First-principles data

* monoclinic HgTlPS4 [#11]: r²SCAN+rVV10 energy above hull 38 meV/atom, cohesive energy 3.04 eV/atom, density 5.52 g/cm³, formation energy with spin-orbit coupling -0.306 eV/atom